DFT results

We ran r2SCAN linear response on LaAcNiO<sub>4</sub> (I4mm, tetragonal) and found that its magnon bandwidth by linear response is 162 meV, its Curie-Weiss temperature by linear response is -500 K and its magnon speed by linear response is 68.1 km/s. We ran r2SCAN linear response on K<sub>2</sub>CoPdF<sub>6</sub> (P4/mmm, tetragonal) and found that its magnon bandwidth by linear response is 339 meV, its Curie-Weiss temperature by linear response is -436 K and its magnon speed by linear response is 41.4 km/s.